We ran r2SCAN on a single manganese impurity atom in ScPtZn (Cmcm, #63) (remark: it replaces Sc) and found that its heat of solution at saturation is 0.02 eV, its change of volume is -4.2 Å³ per solute atom and its solute moment is 4.2 μB.

When a single molybdenum impurity atom in B2 RuAl (Pm-3m, #221) is calculated with r2SCAN (remark: it replaces Al), the heat of solution at saturation is 0.02 eV and the change of volume is 3.3 Å³ per solute atom.

We ran r2SCAN on a dilute Mo solute in Ti8ON7 (Fm-3m) (remark: it replaces Ti) and found that its heat of solution at saturation is 2.22 eV and its change of volume is 0.7 Å³ per solute atom.

We ran r2SCAN on a single silicon impurity atom in Ce<sub>2</sub>PtIn<sub>8</sub> (P4/mmm, #123) (remark: it replaces In) and found that its heat of solution at saturation is 0.78 eV and its change of volume is -9.2 Å³ per solute atom.

When a single copper impurity atom in ordered W<sub>0.875</sub>Mo<sub>0.125</sub> (Im-3m, #229) is calculated with r2SCAN (remark: it replaces W), the heat of solution at saturation is 1.46 eV, the change of volume is -3.1 Å³ per solute atom and the strongest binding with a neighbouring vacancy is 0.09 eV.

When a single aluminum impurity atom in MnCoP (Pnma, #62) is calculated with r2SCAN (remark: it replaces P), the heat of solution at saturation is 0.94 eV and the change of volume is 5.6 Å³ per solute atom.

When a dilute S solute in TiCoAs (Pnma) is calculated with r2SCAN (remark: it replaces As), the heat of solution at saturation is 0.83 eV and the change of volume is -4.5 Å³ per solute atom.

When a single nickel impurity atom in L12 TiAl<sub>3</sub> is calculated with r2SCAN (remark: it replaces Al), the heat of solution at saturation is -0.12 eV and the change of volume is -7.1 Å³ per solute atom.

We ran r2SCAN on a single rhodium impurity atom in Eu<sub>2</sub>Mn<sub>5</sub>Al<sub>12</sub> (R-3m, #166) (remark: it replaces Mn) and found that its heat of solution at saturation is 0.21 eV and its change of volume is 0.0 Å³ per solute atom.

When a single gallium impurity atom in Ru<sub>2</sub>Si (Pnma, #62) is calculated with r2SCAN (remark: it replaces Si), the heat of solution at saturation is 0.83 eV and the change of volume is 2.3 Å³ per solute atom.

When a single arsenic impurity atom in Ti<sub>2</sub>AlC MAX phase is calculated with r2SCAN (remark: it replaces Al), the heat of solution at saturation is 0.40 eV and the change of volume is -4.3 Å³ per solute atom.

We ran r2SCAN+rVV10 on a single aluminum impurity atom in ordered InSb<sub>0.75</sub>As<sub>0.25</sub> (P-43m, #215) (remark: it replaces In) and found that its heat of solution at saturation is 0.39 eV and its change of volume is -12.4 Å³ per solute atom.

We ran r2SCAN on a dilute Ag solute in Ti3SiN (Cmcm) (remark: it replaces Si) and found that its heat of solution at saturation is 0.64 eV and its change of volume is 6.2 Å³ per solute atom.

When a single aluminum impurity atom in lautite (CuAsS) (Pnma, #62) is calculated with r2SCAN (remark: it replaces As), the heat of solution at saturation is 2.03 eV and the change of volume is -0.9 Å³ per solute atom.

When a single aluminum impurity atom in L1₂-ordered Pt<sub>3</sub>Ag is calculated with r2SCAN (remark: it replaces Ag), the heat of solution at saturation is 0.11 eV and the change of volume is -3.3 Å³ per solute atom.

When a single phosphorus impurity atom in V<sub>2</sub>C (P-3m1, #164) is calculated with r2SCAN (remark: it replaces C), the heat of solution at saturation is 2.89 eV and the change of volume is 8.8 Å³ per solute atom.